Calculated properties

compound & space group & theory & electronic DOS at the Fermi energy [per eV per atom] \\
\hline
Rb$_{2}$Cu$_{2}$CrTe$_{4}$ & C2/m & r²SCAN+rVV10 & 0.28 \\